Calculated properties

At the r²SCAN level, NaCa3Mn6O16 in Cm shows a V/N of 11.4 Å^3/atom.

According to r2SCAN+rVV10, Nb(110) on N-ended Ta2N(0001) (ε-Fe2N structure) has a work of interfacial separation per unit area of 4.92 J/m², a work of adhesion W_ad (at most 2γ_metal) of 4.92 J/m², an angle of contact of 11 degrees and an interfacial separation of 1.34 Å.

According to r²SCAN, α-samarium metaborate (remark: 4f levels left out) has a calculated dE_g^dir/d ln V of -5.88 eV and a bulk modulus of elasticity of 129 GPa.

At the r2SCAN+rVV10 with HSE06 band edges level, a monoclinic Cu2GeSe3 (010)/cubic GaAs (110) stack shows a band offset VBM(Cu2GeSe3) − VBM(GaAs) of 0.245 eV and a band offset CBM(Cu2GeSe3) − CBM(GaAs) of -0.577 eV.

At the r²SCAN level, Sc3Zr2TiCo6 in Cmmm (+1.2% biaxial strain in the (001) plane) (remark: doubtful) shows a lowest optical phonon frequency at Γ (imaginary shown as negative) of 113.9 1/cm.

According to r²SCAN, La2GeS5 in P21/c has an elastic shear modulus of 28.6 GPa, a Young's modulus E of 74.0 GPa, a Poisson ratio (ν) of 0.29, a calculated density of 4.41 g/cm³, a bulk modulus of elasticity of 59.1 GPa and a universal elastic anisotropy index of 0.30. In the lab, it shows a density of 4.45 g/cm³ (monoclinic).

At the vdW-DF level, CsK2I3 in P-3m1 shows a m_h* (harmonic average over directions) of 1.246 mₑ.

According to r2SCANh, In3GaAl2As6 in Cm (-1.2% biaxial strain in the (001) plane) has a calculated lowest direct band-gap energy E_dir of 1.334 eV and a median optical excitation energy of 4.739 eV.